GGA-PBEsol run on K2BeO2 (I4/mmm, #139) (remark: doubtful) finished: direction-averaged hole mass mh (harmonic mean) = 2.409 m0
DFT-LDA run on Mg2ZnBN3 (P63/mmc), -0.75% biaxial strain in the (0001) plane finished: direction-averaged hole mass mh (harmonic mean) = 0.478 m0
GLLB-SC run on Ga5Al3Se5S3 (P3m1, #156) finished: direction-averaged hole mass mh (harmonic mean) = 0.673 m0
r2SCAN+D3(BJ) run on CuAgSbO3 (Pc), at 2.5 GPa finished: direction-averaged hole mass mh (harmonic mean) = 2.544 m0
r²SCAN run on Na5HCl4 (I4/mmm, #139) finished: direction-averaged hole mass mh (harmonic mean) = 2.973 m0
r2SCAN+D3(BJ) run on Sn3S4Se2 (Cm, #8) finished: direction-averaged hole mass mh (harmonic mean) = 0.751 m0
SG4 run on POF (P2_1, #4), +1.2% [001] uniaxial strain (remark: doubtful) finished: direction-averaged hole mass mh (harmonic mean) = 1.257 m0
r2SCAN+rVV10 run on Hg3SSe2 (C2/c, #15) finished: direction-averaged hole mass mh (harmonic mean) = 0.586 m0
r²SCAN run on Sc3In2GaN6 (Amm2, #38) finished: direction-averaged hole mass mh (harmonic mean) = 0.643 m0
r²SCAN run on Mg2BeCd3Se6 (P3m1, #156) finished: direction-averaged hole mass mh (harmonic mean) = 0.414 m0, G_VRH = 15.57 GPa, Hill Young's modulus EH = 42.57 GPa, stiffness matrix element C11 = 72.60 GPa, stiffness matrix element C12 = 43.29 GPa
GGA-PBEsol run on HgZn2Te3 (C222_1, #20) finished: direction-averaged hole mass mh (harmonic mean) = 0.112 m0, G_VRH = 20.20 GPa, Hill Young's modulus EH = 53.05 GPa, Poisson's ratio (Voigt–Reuss–Hill average) = 0.313, longitudinal sound velocity vl (polycrystalline) = 3.351 km/s
mTASK run on Cs2PdS2 (Immm, #71) finished: direction-averaged hole mass mh (harmonic mean) = 1.390 m0
HSE12 run on Hf2Au2InGa (R3m), 1 + 1 superlattice finished: direction-averaged hole mass mh (harmonic mean) = 0.633 m0
mBEEF run on MgZn3Se4 (P-43m, #215) finished: direction-averaged hole mass mh (harmonic mean) = 0.371 m0
r²SCAN run on ScBiO4 (C2/c) finished: direction-averaged hole mass mh (harmonic mean) = 3.235 m0
DFT-LDA run on Ruddlesden-Popper Ba2ZrO4 (I4/mmm), +4.5% shear strain between [001] and [100] (remark: doubtful) finished: direction-averaged hole mass mh (harmonic mean) = 1.490 m0
MGGAC run on MgPb4S2Se3 (R3m, #160) finished: direction-averaged hole mass mh (harmonic mean) = 0.939 m0
r2SCAN+rVV10 run on SrSbAsO6 (P312, #149) (remark: doubtful) finished: direction-averaged hole mass mh (harmonic mean) = 4.269 m0
revTPSS run on InTlF6 (R-3) (remark: doubtful) finished: direction-averaged hole mass mh (harmonic mean) = 2.202 m0
r²SCAN run on In2TeS (Pmn21) (remark: doubtful: it relaxed to a cell whose proportions differ from the given one's by over 8%) finished: direction-averaged hole mass mh (harmonic mean) = 0.716 m0, G_VRH = 15.09 GPa, Hill Young's modulus EH = 36.67 GPa, highest Γ-point phonon frequency of the simulation cell = 305.6 1/cm, energy of mixing ΔE_mix (reference states: InS and InTe, both in space group Pnnm) = 34.81 meV atom⁻¹, Poisson's ratio (Voigt–Reuss–Hill average) = 0.215
GGA-PBEsol run on Ba3CaBiTe2Br (Immm, #71) finished: direction-averaged hole mass mh (harmonic mean) = 0.282 m0, G_VRH = 16.64 GPa, Hill Young's modulus EH = 42.20 GPa, highest Γ-point phonon frequency of the simulation cell = 148.8 1/cm, Poisson's ratio (Voigt–Reuss–Hill average) = 0.268, longitudinal sound velocity vl (polycrystalline) = 3.152 km/s
GGA-PBEsol run on ZnAl2SnP4 (I-42m) finished: direction-averaged hole mass mh (harmonic mean) = 0.250 m0, G_VRH = 42.88 GPa, Hill Young's modulus EH = 109.2 GPa, stiffness matrix element C11 = 119.0 GPa, stiffness matrix element C12 = 61.49 GPa
r²SCAN run on TaMnFeSn (F-43m, #216) finished: direction-averaged hole mass mh (harmonic mean) = 0.521 m0
SCAN run on LiTaRuPb (F-43m) finished: direction-averaged hole mass mh (harmonic mean) = 0.575 m0
GGA-PBEsol run on KGaGeO4 (I-4, #82) (remark: doubtful) finished: direction-averaged hole mass mh (harmonic mean) = 3.411 m0
GGA-PBEsol run on Cd4ZnSe5 (I-4, #82), -2.4% isotropic strain within the (001) plane finished: direction-averaged hole mass mh (harmonic mean) = 0.143 m0, total energy per atom referenced to zero strain = 5.325 meV atom⁻¹, ⟨σ∥⟩ (tension positive) = -1.255 GPa
DFT-LDA run on CsAgS3 (C2/c, #15) (remark: doubtful) finished: direction-averaged hole mass mh (harmonic mean) = 3.348 m0
SG4 run on Ac4N2O2BrCl (Cm, #8) (remark: doubtful) finished: direction-averaged hole mass mh (harmonic mean) = 3.119 m0
BLYP run on Tl2AlGaSe4 (I-42m, #121) finished: direction-averaged hole mass mh (harmonic mean) = 0.828 m0, highest Γ-point phonon frequency of the simulation cell = 339.7 1/cm
SOGGA run on CN2OTe2 (P2_12_12_1, #19) finished: direction-averaged hole mass mh (harmonic mean) = 1.577 m0
WC run on BaZrO3 (I4/mcm), +6.75% shear strain between [100] and [001] (remark: doubtful) finished: direction-averaged hole mass mh (harmonic mean) = 2.014 m0
GGA-PBEsol run on Au2HgGeS2Te2 (C2, #5) (remark: doubtful) finished: direction-averaged hole mass mh (harmonic mean) = 0.699 m0